Within r²SCAN, tetragonal Fe2Ni3 (I4/mmm) is found to have a total magnetic moment per formula unit of 7.76 μB.
Within r²SCAN, LaZnGa (P-6m2) is found to have a net moment per formula unit of 0.00 μB.